## Tl3HfSb3Se8 (R-3m, rhombohedral)
r²SCAN+rVV10 results
Tl 6s orbital occupancy per atom: 1.9
occupied Tl 6s band center relative to the valence band maximum: -4.84 eV
Tl 6p orbital occupancy per atom: 1.0
Hf 5d orbital occupancy per atom: 2.6
Sb 5s orbital occupancy per atom: 1.9
occupied Sb 5s band center relative to the valence band maximum: -8.28 eV

## Zn2Sn3O8 (C2/m, monoclinic)
DFT-r2SCAN results
Zn 3d orbital occupancy per atom: 9.9
occupied Zn 3d band center relative to the valence band maximum: -4.21 eV
Sn 5s orbital occupancy per atom: 0.7
occupied Sn 5s band center relative to the valence band maximum: -6.46 eV
Sn 5p orbital occupancy per atom: 0.9
occupied Sn 5p band center relative to the valence band maximum: -3.84 eV

## Tl3InCr2Se6 (C2/m, monoclinic)
r²SCAN+rVV10 results
Tl 6s orbital occupancy per atom: 1.8
DOS-weighted average of E − E_F over occupied Tl 6s states: -5.44 eV
Tl 6p orbital occupancy per atom: 1.0
In 5s orbital occupancy per atom: 1.0
DOS-weighted average of E − E_F over occupied In 5s states: -6.58 eV
In 5p orbital occupancy per atom: 1.6

## BaRuIrGe2 (I-4m2, tetragonal)
DFT-r2SCAN results
Ba 5p orbital occupancy per atom: 6.0
DOS-weighted average of E − E_F over occupied Ba 5p states: -13.32 eV
Ru 4d orbital occupancy per atom: 7.6
DOS-weighted average of E − E_F over occupied Ru 4d states: -2.08 eV
Ir 5d orbital occupancy per atom: 8.2
DOS-weighted average of E − E_F over occupied Ir 5d states: -2.83 eV

## RuRhGa2 (Fm-3m)
DFT-r2SCAN results
Ga 4p orbital occupancy per atom: 2.0
DOS-weighted average of E − E_F over occupied Ga 4p states: -4.28 eV

## ScCo3P2 (C2/m, monoclinic)
DFT-r2SCAN results
Sc 3d orbital occupancy per atom: 2.0
DOS-weighted average of E − E_F over occupied Sc 3d states: -2.85 eV
Co 3d orbital occupancy per atom: 8.0
DOS-weighted average of E − E_F over occupied Co 3d states: -2.15 eV
P 3p orbital occupancy per atom: 3.8
DOS-weighted average of E − E_F over occupied P 3p states: -5.30 eV

## Sc3RhN (Cmcm, orthorhombic)
DFT-r2SCAN results
Sc 3d orbital occupancy per atom: 1.7
DOS-weighted average of E − E_F over occupied Sc 3d states: -2.21 eV
Rh 4d orbital occupancy per atom: 8.5
DOS-weighted average of E − E_F over occupied Rh 4d states: -2.67 eV
N 2p orbital occupancy per atom: 4.3
DOS-weighted average of E − E_F over occupied N 2p states: -4.00 eV

## V4O5F7 (P1)
r²SCAN+U results
V 3d orbital occupancy per atom: 2.9
occupied V 3d band center relative to the valence band maximum: -3.75 eV
O 2p orbital occupancy per atom: 4.6
occupied O 2p band center relative to the valence band maximum: -3.42 eV
F 2p orbital occupancy per atom: 5.6
occupied F 2p band center relative to the valence band maximum: -4.83 eV